{"compound": "Ag3Ba2Sb4Zn", "space_group": "P-4m2, no. 115", "method": "r²SCAN+rVV10", "average net Bader charge per Ba atom [e]": 1.32, "average net Bader charge per Ag atom [e]": -0.26, "average net Bader charge per Zn atom [e]": 0.26, "average net Bader charge per Sb atom [e]": -0.54}